Cs$_{3}$BiO$_{4}$ in Pmmn was studied in r2SCAN+rVV10, where its volume of the conventional unit cell equals 409.4 Å³ and its number of formula units Z equals 2.
Within r2SCAN+U, Li$_{11}$Co$_{6}$O$_{16}$(O$_{2}$) in P1 is found to have a volume of the conventional unit cell (35 atoms) of 285.6 Å³.
Within PW91, BaCaSn$_{2}$O$_{6}$ in Fm$\bar{3}$m is found to have a volume of the conventional unit cell of 556.2 Å³ and a number of formula units Z of 4.
Within DFT (r2SCAN), Mg$_{2}$HfPd$_{9}$ in P4/mmm is found to have a volume of the conventional unit cell (12 atoms) of 185.2 Å³.
Within DFT (r2SCAN), LiBa$_{2}$Sr$_{4}$CuZnSc$_{4}$O$_{10}$Te$_{4}$ in C222 is found to have a volume of the conventional unit cell of 989.8 Å³ and a number of formula units Z of 2.
Within PET-OMat-S (machine-learned potential), V$_{4}$CrMn in P4/mmm is found to have a volume of the conventional unit cell (6 atoms) of 75.15 Å³.
Within DFT-PBE, BeZn$_{4}$Te$_{5}$ in I$\bar{4}$m2 is found to have a volume of the conventional unit cell of 561.3 Å³ and a number of formula units Z of 2.
CsNiCl$_{3}$ in P6$_{3}$/mmc was studied in MACE-MPA-0 (machine-learned potential), where its volume of the conventional unit cell equals 282.6 Å³ and its number of atoms in the cell equals 10.
Sr$_{2}$LiCuP$_{2}$ in Pmm2 was studied in HISS+SOC, where its volume of the conventional unit cell (12 atoms) equals 258.1 Å³.
Within r2SCAN+rVV10, ordered In$_{0.2}$Al$_{0.8}$Sb in Imm2 is found to have a volume of the conventional unit cell (20 atoms) of 604.0 Å³.
Li$_{4}$TiO$_{4}$ in Fmm2 was studied in r2SCANh, where its volume of the conventional unit cell equals 358.9 Å³ and its number of formula units Z equals 4.
TaNbV2Ni12 in Fmm2 was studied in DFT-PBEsol, where its volume of the conventional unit cell (64 atoms) equals 726.4 Å³.
Ta2Nb3P5 in P-6m2 was studied in DFT-PBEsol, where its volume of the conventional unit cell (10 atoms) equals 155.3 Å³.
LaCoSiH in P4/nmm was studied in r2SCAN+rVV10, where its volume of the conventional unit cell (Z = 2) equals 125.2 Å³.
ScAlO$_{3}$ in Pmc2$_{1}$ was studied in DFT-PBEsol, where its volume of the conventional unit cell equals 100.2 Å³, its number of atoms in the cell equals 10 and its volume per atom equals 10.02 Å³.
PdCu3Ga8 in Pm-3m was studied in DFT (r2SCAN), where its volume of the conventional unit cell (Z = 1) equals 194.4 Å³.
ordered In$_{0.5}$Al$_{0.5}$N in P3m1 was studied in DFT (r2SCAN), where its volume of the conventional unit cell (8 atoms) equals 103.5 Å³.
Within DFT-PBEsol, CdS in P6$_{3}$mc is found to have a volume of the conventional unit cell of 396.9 Å³ and a number of atoms in the cell of 16.
LiIn in Pm$\bar{3}$m was studied in DFT (r2SCAN), where its volume of the conventional unit cell equals 38.27 Å³ and its number of atoms in the cell equals 2.
Within MS1, Mo$_{4}$Al in I4/m is found to have a volume of the conventional unit cell (Z = 2) of 153.9 Å³.
CdMnSe$_{2}$ in Cm was studied in MACE-MPA-0 (machine-learned potential), where its volume of the conventional unit cell (Z = 2) equals 226.5 Å³.
Ga$_{5}$Sb$_{2}$As$_{3}$ in I$\bar{4}$m2 was studied in DFT (LDA), where its volume of the conventional unit cell equals 486.7 Å³, its number of formula units Z equals 2 and its volume per atom equals 24.33 Å³.
HgTe in P3221 was studied in PET-OMAD-S+D3(BJ) (machine-learned potential), where its volume of the conventional unit cell (Z = 3) equals 165.9 Å³.
Within DFT-PBE, Nb$_{2}$CSi in Pmmn is found to have a volume of the conventional unit cell of 114.2 Å³ and a number of atoms in the cell of 8.
Within DFT-PBEsol, Mg$_{2}$La$_{3}$In$_{4}$ in C2/m is found to have a volume of the conventional unit cell (18 atoms) of 493.6 Å³ and a volume per atom of 27.42 Å³.
Within DFT-PBEsol, Hf$_{2}$NbIr$_{9}$ in P$\bar{3}$m1 is found to have a volume of the conventional unit cell of 179.2 Å³, a number of formula units Z of 1 and a volume per atom of 14.93 Å³.
Within PET-OMAD-S (machine-learned potential), Sn$_{2}$SiC$_{3}$ in Imm2 is found to have a volume of the conventional unit cell of 166.1 Å³ and a number of atoms in the cell of 12.
brookite (TiO$_{2}$) was studied in DFT-PBE, where its volume of the conventional unit cell (Z = 8) equals 264.1 Å³.
Within MACE-MPA-0 (machine-learned potential), Mn$_{6}$Ge$_{2}$P in P$\bar{6}$2m is found to have a volume of the conventional unit cell of 116.3 Å³ and a number of atoms in the cell of 9.
Within DFT (LDA), Cr3Si-type Mo$_{3}$Sn is found to have a volume of the conventional unit cell of 128.5 Å³, a number of atoms in the cell of 8 and a volume per atom of 16.06 Å³.
La2Au6Ga3 in R-3c was studied in DFT (r2SCAN), where its volume of the conventional unit cell (hexagonal axes, 66 atoms) equals 1344 Å³.
Sr$_{3}$Al$_{2}$As$_{4}$ in C2/c was studied in r2SCAN+rVV10, where its volume of the conventional unit cell equals 958.3 Å³ and its number of formula units Z equals 4.